First-principles data

We ran HISS on ZrScRh10 (C2/m) and found that its DOS within ~0.4 eV of EF is 0.654 states/eV per atom.
When a neutral titanium-on-niobium antisite (Ti_Nb) (site 2 of 3) in C2Ge2Nb3Ti (P3m1) (calculated in a cell of 32 atoms) is calculated with HSE06, the DOS within ~0.4 eV of EF is 0.384 states/eV per atom.
We ran BEEF-vdW on a chlorine dopant on a phosphorus site (Cl_P) (9-fold site) in Co6MgP4 (P-6m2) (1/12 substitution) and found that its DOS within ~0.4 eV of EF is 0.699 states/eV per atom.
When an antimony dopant on a niobium site (Sb_Nb) (next to 3 C) in Al2CNNb4 (P-3m1) (25% Sb doping) is calculated with MS2, the DOS within ~0.4 eV of EF is 0.486 states/eV per atom.
We ran PBEsol on FeMn2Pb (P4/mmm) and found that its DOS within ~0.4 eV of EF is 0.904 states/eV per atom, its spin polarization P close to the Fermi level is -25.03 % and its max. atomic spin moment ms is 2.902 μ_B.
We ran LDA on LaCl (C2/m) and found that its DOS within ~0.4 eV of EF is 1.182 states/eV per atom.
We ran LDA on BrCl3F4K2Ti2 (I4mm) and found that its DOS within ~0.4 eV of EF is 0.407 states/eV per atom, its spin polarization P close to the Fermi level is 92.09 % and its max. atomic spin moment ms is 0.930 μ_B.
When 2H-S2Ta is calculated with HSE06+D3(BJ), the DOS within ~0.4 eV of EF is 0.526 states/eV per atom.
When CNiSr (P42/mmc) is calculated with revTPSS, the DOS within ~0.4 eV of EF is 0.472 states/eV per atom.
When BaCu4P2 (P2/m) is calculated with PBEsol, the DOS within ~0.4 eV of EF is 0.362 states/eV per atom.
We ran rev-vdW-DF2 on In2Se4Sn (R-3m) (R-3m ordered phase, 40% dissimilar pairs) and found that its DOS within ~0.4 eV of EF is 0.160 states/eV per atom.
We ran r2SCAN on Mn3FeAg2Al6 (I4mm) (remark: doubtful: the cell isn't fully relaxed) and found that its DOS within ~0.4 eV of EF is 0.463 states/eV per atom, its spin polarization P close to the Fermi level is -21.13 %, its max. atomic spin moment ms is 3.115 μ_B and its E_mix (ref. Fe2AgAl3 and Mn2AgAl3, both P4/mmm) is 4.996 meV/atom.